Compound  Symmetry  System  Theory  Result
Zr4Ni3Rh  Pmm2  -  r²SCAN  elastic constant (C44) 70.0 GPa; elastic constant (C55) 7.9 GPa; elastic constant (C66) 67.3 GPa
Hf6Zr3O  Cmc2_1, orthorhombic  -  r²SCAN  energy of formation -0.60 eV/atom
Cu6ScO8Cl  Fm-3m, cubic  -  r²SCAN  states at the Fermi level per eV per atom of its element (Cu 3d) 0.13; states at the Fermi level per eV per atom of its element (Sc 3d) 0.012; states at the Fermi level per eV per atom of its element (Cl 3p) 0.013; states at the Fermi level per eV per atom of its element (O 2p) 0.12
Ba3In2F12  P4/mbm, tetragonal  start: r²SCAN  derived from DFT (r²SCAN)  band gap of the r2SCAN run from which G0W0 starts 5.66 eV